DFT results

Calculations on orthorhombic Hf₂BaN₃ (Immm) with r²SCAN yield a bulk modulus K of 163 GPa. Calculations on monoclinic Cd₂SrK₂O₄ (C2/m) with r²SCAN yield a bulk modulus K of 50 GPa. With r²SCAN, we obtain for tetragonal Pd₂Co₂AsP (P4mm) an optical dielectric constant (real part, 633 nm) of 4.6 and an imaginary dielectric function ε2(633 nm) of 17. With r²SCAN, we obtain for orthorhombic Pb₄SSeTe₂ (Pmm2) (remark: doubtful) an electron effective mass of 0.18 m₀.